First-principles data

Compound & Symmetry & Theory & Result \\
\hline
MoRu & P-3m1, no. 164 & DFT (PBE) & conventional cell volume (4 atoms) 59.56 Å³; volume per atom 14.89 Å³ \\
Ni$_7$PtAl$_4$ & Pm, no. 6 & PET-OMat-S (machine-learned potential) & conventional cell volume (12 atoms) 143.9 Å³ \\
PdBi$_2$ & Pa-3, no. 205 & SevenNet-l3i5 (machine-learned potential) & conventional cell volume (12 atoms) 315.7 Å³ \\
MgBePo$_2$ & P-4m2, no. 115 & revTPSS & conventional cell volume 123.0 Å³; number of atoms in the cell 4; volume per atom 30.75 Å³ \\
HfWN$_2$ & Cm, no. 8 & DFT (PBEsol) & conventional cell volume 258.1 Å³; number of formula units Z 6 \\
ordered GaP$_{0.6}$As$_{0.2}$Sb$_{0.2}$ & Cm, no. 8 & DFT (r2SCAN) & conventional cell volume 447.2 Å³; number of atoms in the cell 20 \\
CoAg2Cu & P4/mmm & EAM (force field) & conventional cell volume 58.32 Å³; number of atoms in the cell 4 \\
CdBiO2I & I4mm & DFT (r2SCAN) & conventional cell volume (10 atoms) 209.8 Å³ \\
Ti$_2$MoGa$_2$ & C2/m, no. 12 & HSEsol & conventional cell volume (10 atoms) 151.9 Å³ \\
macedonite (lead titanate) & - & SevenNet-l3i5+D3(BJ) (machine-learned potential) & conventional cell volume 64.56 Å³; number of atoms in the cell 5; volume per atom 12.91 Å³ \\
AgBiS2 & Fd-3m & r2SCAN+rVV10 & conventional cell volume (64 atoms) 1405 Å³ \\
TlCuCd$_2$Sb$_2$S$_6$ & I-42m, no. 121 & DFT (r2SCAN) & conventional cell volume 1215 Å³; number of atoms in the cell 48 \\
Pt$_2$TeSCl$_4$ & P1, no. 1 & SCAN+rVV10 & conventional cell volume (8 atoms) 187.8 Å³; volume per atom 23.48 Å³ \\
LaAu$_2$B$_2$ & I4/mmm, no. 139 & DFT (PBEsol) & conventional cell volume (Z = 2) 155.3 Å³; volume per atom 15.53 Å³ \\
BaAg$_2$GeS$_2$Te$_2$ & C2, no. 5 & SCAN+rVV10 & conventional cell volume (Z = 2) 438.7 Å³; volume per atom 27.42 Å³ \\
NaZnIn$_2$(PO$_4$)$_3$ & C2/c, no. 15 & DFT (r2SCAN) & conventional cell volume 922.6 Å³; number of atoms in the cell 76 \\
TaRuN$_2$ & P3m1, no. 156 & DFT (PBEsol) & conventional cell volume 48.93 Å³; number of formula units Z 1 \\
ordered GeS$_{0.2}$Se$_{0.8}$ & I4/mmm, no. 139 & DFT (PBEsol) & conventional cell volume (20 atoms) 420.9 Å³ \\
AgCoF$_5$ & C2/c, no. 15 & r2SCAN+rVV10 & conventional cell volume 369.9 Å³; number of formula units Z 4 \\
BaSrSbI & R3m, no. 160 & DFT (r2SCAN) & conventional cell volume (hexagonal axes) 519.8 Å³; number of atoms in the cell 12 \\
In$_2$SSe$_2$ & Cc, no. 9 & DFT (r2SCAN) & conventional cell volume 584.0 Å³; number of atoms in the cell 20 \\
ZrIr$_3$Si$_3$Ge & Pm, no. 6 & DFT (PBEsol) & conventional cell volume 123.8 Å³; number of atoms in the cell 8; volume per atom 15.47 Å³ \\
NiAs-type cobalt monoantimonide & - & r2SCAN+rVV10 & conventional cell volume 65.40 Å³; number of formula units Z 2 \\
TaWGeSi$_3$ & P4mm, no. 99 & r2SCAN+SOC & conventional cell volume 86.02 Å³; number of formula units Z 1 \\